compound; space group; theory; remark; magnetic moment [μB per atom]
tetragonal VRu₄Ge₃ (vanadium ruthenium germanide); I4/mmm; SCAN; -; 0.11
orthorhombic intermetallic NiPd₅Zn₂; Pmmm; r²SCAN; the magnetic order is undecided; 0.16
rhombohedral RbPd₂Te₃ (rubidium palladium telluride); R-3m; r²SCAN; -; 0.00
orthorhombic Ca₃Y₂Sb₄ (calcium yttrium antimonide); P2₁2₁2₁; r²SCAN; -; 0.00
tetragonal LiTi₄N₅ (lithium titanium nitride); I4/m; r²SCAN; -; 0.00
orthorhombic intermetallic Ti₃Ag₅; Amm2; r²SCAN; -; 0.44
triclinic Ag₂Cu₂Cl₇ (silver copper chloride); P-1; r²SCAN+U+rVV10; -; 0.00
monoclinic intermetallic HfZr₃W₂Re₆; Cm; r²SCAN; -; 0.00